Computed values

Q: What does r2SCAN give for Sc₄SbSe₂ in No. 63?
A: The energy above hull is 65 meV/atom, the cohesive energy is 4.76 eV/atom, the states at Fermi level is 0.61 per eV per atom, the unenhanced Sommerfeld coefficient is 10.08 mJ/(mol K²), the density is 4.90 g/cm³ and the formation energy with spin-orbit coupling is -1.369 eV/atom.

Task: estimate the PBEsol+DMFT result for V3ZrS8 in R-3m.
Answer: electronic heat capacity coefficient γ 36.66 mJ/(mol K²)

Q: What does PBEsol+DMFT give for CoNi2Cu in P4/mmm?
A: The electronic heat capacity coefficient γ is 80.16 mJ/(mol K²).

Task: estimate the r²SCAN+rVV10 result for Sr₃TeS₂ in No. 164.
Answer: isochoric heat capacity (50 K) 54.6 J/(mol K), isochoric heat capacity (100 K) 107.4 J/(mol K), isochoric heat capacity (200 K) 136.8 J/(mol K), isochoric heat capacity (298 K) 143.4 J/(mol K), isochoric heat capacity (600 K) 148.2 J/(mol K) and isochoric heat capacity (1000 K) 148.8 J/(mol K)

Q: What does r2SCAN give for La₃Ni₂Cu₄ in No. 12?
A: The energy above hull is 10 meV/atom, the cohesive energy is 4.29 eV/atom, the states at Fermi level is 0.75 per eV per atom, the unenhanced Sommerfeld coefficient is 15.93 mJ/(mol K²) and the density is 7.25 g/cm³.

Q: What does PBEsol+DMFT give for Re3Co in P63/mmc?
A: The electronic heat capacity coefficient γ is 12.552 mJ/(mol K²).

Q: What does r²SCAN+rVV10 give for ZrTeS in Pm?
A: The energy above hull is 134 meV/atom, the cohesive energy is 5.15 eV/atom, the states at Fermi level is 0.50 per eV per atom, the unenhanced Sommerfeld coefficient is 3.54 mJ/(mol K²), the density is 5.53 g/cm³ and the formation energy with spin-orbit coupling is -1.291 eV/atom.

Q: What does r2SCAN give for GdRh₃C in No. 221?
A: The vibrational entropy (50 K) is 17.5 J/(mol K), the vibrational entropy (100 K) is 58.5 J/(mol K), the vibrational entropy (200 K) is 122.0 J/(mol K), the vibrational entropy (298 K) is 165.5 J/(mol K), the vibrational entropy (600 K) is 248.5 J/(mol K) and the vibrational entropy (1000 K) is 311.0 J/(mol K).

Q: What does r²SCAN+rVV10 give for a-Si₀.₅₂Al₀.₄₈OxNy (N/(N+O) = 0.2) (remark: a learned potential made the glass)?
A: The vibrational entropy at 300 K is 1.54 k_B per atom and the zero-point energy is 100 meV/atom.

Task: estimate the r²SCAN+rVV10, harmonic result for CdBe₄Te₅ in No. 119.
Answer: zero-point energy by r2SCAN 44.6 meV per atom and vibrational entropy at 298 K by r2SCAN 308 J/(mol K)

Task: estimate the r2SCAN result for Sr₂Co₂Ge₂C in No. 12.
Answer: energy above hull 88 meV/atom, cohesive energy 4.38 eV/atom, states at Fermi level 0.47 per eV per atom, unenhanced Sommerfeld coefficient 7.70 mJ/(mol K²) and density 5.62 g/cm³

Task: estimate the PBEsol+DMFT result for TaCo₄Cu in No. 216 (+3% (001) biaxial strain).
Answer: electronic heat capacity coefficient γ 39.576 mJ/(mol K²)

Q: What does r2SCAN give for V3Ni12Al in P4/mmm?
A: The energy above hull is 35 meV/atom, the cohesive energy is 4.84 eV/atom, the states at Fermi level is 0.75 per eV per atom, the unenhanced Sommerfeld coefficient is 28.3 mJ/(mol K²) and the density is 8.40 g/cm³.

Q: What does r²SCAN+U give for MgMo2O2(PO4)2 in P-1?
A: The vibrational entropy (50 K) is 10 J/(mol K), the vibrational entropy (100 K) is 48 J/(mol K), the vibrational entropy (200 K) is 146 J/(mol K), the vibrational entropy (298 K) is 232 J/(mol K), the vibrational entropy (600 K) is 436 J/(mol K) and the vibrational entropy (1000 K) is 612 J/(mol K).

Q: What does PBEsol+DMFT give for Ti₄Cu₅Ag in No. 65?
A: The electronic heat capacity coefficient γ is 42.34 mJ/(mol K²).

Task: estimate the r2SCAN result for LiRuPdSi in No. 216.
Answer: energy above hull 0.0 meV/atom, cohesive energy 4.76 eV/atom, states at Fermi level 0.28 per eV per atom, unenhanced Sommerfeld coefficient 2.64 mJ/(mol K²) and density 8.28 g/cm³